Calculated properties

compound & symmetry & functional & result \\
\hline
Ge$_{2}$La$_{2}$O$_{11}$Ti$_{2}$ & C2/m & r²SCAN & cell volume (Z = 2) 394.4 Å³ \\
Al$_{4}$As$_{3}$GaSb$_{2}$ & R3m & r²SCAN & cell volume (hexagonal axes) 763.6 Å³; number of formula units Z 3 \\
YSeH & P-6m2 & r²SCAN & cell volume 50.00 Å³; number of atoms in the cell 3 \\
HgF (mercurous fluoride) & F-43m & r2SCAN+D3(BJ) & cell volume (8 atoms) 171.2 Å³; volume per atom 21.40 Å³ \\
PtSn & P213 & GGA-PBEsol & cell volume 156.0 Å³; number of formula units Z 4 \\
CNb$_{6}$P$_{5}$ & P2/m & revPBE & cell volume (Z = 1) 189.3 Å³; volume per atom 15.77 Å³ \\
Ba$_{2}$NiWO$_{6}$ (barium nickel tungstate) & Fm-3m & r²SCAN & cell volume 525.6 Å³; number of atoms in the cell 40 \\
GeHMgRh & P4/nmm & GGA-PBEsol & cell volume 106.6 Å³; number of atoms in the cell 8; volume per atom 13.33 Å³ \\
H$_{4}$P$_{2}$Sr$_{3}$ & C2/m & r2SCAN+rVV10 & cell volume (18 atoms) 349.0 Å³ \\
P-gold(I) bromide & - & r2SCAN+D3(BJ) & cell volume (8 atoms) 219.9 Å³ \\
Mn$_{6}$Mo$_{2}$Si$_{3}$W & C2/m & SevenNet-l3i5 (machine-learned potential) & cell volume (Z = 2) 293.6 Å³; volume per atom 12.23 Å³ \\
Ag$_{15}$AuSe$_{8}$Sn$_{8}$Te$_{16}$ & P1 & r2SCAN+rVV10 & cell volume (Z = 1) 1485 Å³; volume per atom 30.94 Å³ \\
BaRh2P4 & I4/mmm & r²SCAN & cell volume (Z = 2) 265.0 Å³ \\
PtTe & P6$_{3}$/mmc & rSCAN & cell volume (Z = 2) 87.68 Å³ \\
Al$_{6}$HfIn$_{4}$Ti & I-42m & HSE & cell volume 475.8 Å³; number of formula units Z 2; volume per atom 19.83 Å³ \\
TaAs$_{2}$ (tantalum diarsenide) & I4/mmm & r²SCAN & cell volume 99.77 Å³; number of atoms in the cell 6 \\